PBEsol predicts that AcLaTl2Te3Se (Pm) has a conventional cell volume of 288.3 Å³ and a number of atoms in the cell of 8. PBEsol predicts that Sc3AsS (P21/m) has a cell volume V of 196.5 Å³, a number of atoms in the cell of 10 and a volume per atom of 19.65 Å³. r2SCAN predicts that Au3SbBi2 (Cmcm) has a unit-cell volume of 598.4 Å³, a number of atoms in the cell of 24 and a volume per atom of 24.93 Å³. r2SCAN gives CsCl-type VMn a unit cell volume of 23.54 Å³ and a number of atoms in the cell of 2. PBEsol predicts that CsCuZnSe2 (Cmme) has a conventional cell volume (20 atoms) of 527.9 Å³. HSE06 gives ordered Ge0.75Si0.25 (P2_1/m) a volume of the conventional unit cell of 177.1 Å³ and a number of atoms in the cell of 8. PBEsol gives CuAu6Al (P4/mmm) a unit cell volume (Z = 1) of 128.3 Å³. r2SCAN gives LaYAg (I4mm) a cell volume of 175.6 Å³ and a number of formula units Z of 2. r2SCAN gives elpasolite-type Rb2NaAlF6 a volume of the conventional unit cell of 564.8 Å³, a number of atoms in the cell of 40 and a volume per atom of 14.12 Å³. PET-OMat-S (machine-learned potential) gives Ca3Pb6BiSb2 (C2/m) a cell volume V of 729.6 Å³, a number of atoms in the cell of 24 and a volume per atom of 30.40 Å³. r²SCAN+rVV10 gives Sr3P2H4 (C2/m) a cell volume V of 348.3 Å³, a number of atoms in the cell of 18 and a volume per atom of 19.35 Å³. r2SCAN predicts that HfZrIr (I4mm) has a unit cell volume (6 atoms) of 113.8 Å³.